First-principles data

rhombohedral Ti₅Ga₂C₃ (titanium gallium carbide) (R3̄m, no. 166) was studied in r2SCAN, where its modulus of elasticity in shear equals 129 GPa, its modulus of elasticity equals 306 GPa, its Poisson's ratio equals 0.19, its volumetric mass density equals 5.32 g/cc, its inverse volume compressibility equals 162 GPa and its universal anisotropy index A^U equals 0.04.